[r2SCAN] Ag3PbZn2O6 [C2/m], (100) surface: workfunction = 5.84 eV
[r2SCAN] TiTa2C3 [Immm], (001) surface, ending in half a plane of TiC over TaC: workfunction = 3.61 eV
[r2SCAN] Y4PdPt3 [Pm], (100) surface, ending in Y over Pt: workfunction = 3.19 eV
[r2SCAN] Pr2Ni2Cd [P4/mbm], (100) surface, ending in half a plane of Cd over Ni: workfunction = 3.45 eV